Computed values

Compound  Space group  System  Theory  Result
rubidium sodium scandium chloride Rb2NaScCl6  Fm-3m, no. 225  -  r²SCAN+rVV10  energy above hull (E_hull) 0.0 meV per atom; cohesion energy 3.91 eV per atom; crystal density 2.77 g cm⁻³
KPO2F2  Pnma  -  r²SCAN  hole mass along the b-axis 3.8 m_e; c-axis hole effective mass 10 m_e
cadmium vanadium bromide CdVBr4  C2/m, no. 12  -  HSE06  largest magnitude of the magnetisation integrated over one V-centred atomic sphere 2.60 μ_B
Ca2(Se2O5)(SeO3)  P-1  F on O's site, site 2i at 0.25 0.07 0.96  r²SCAN with HSE06 band edges  E(+1/0) - E_VBM 2.57 eV; donor ionization energy (+1/0) 2.35 eV; acceptor ionization energy (0/-1) 2.83 eV; E_CBM - E(0/-1) 2.09 eV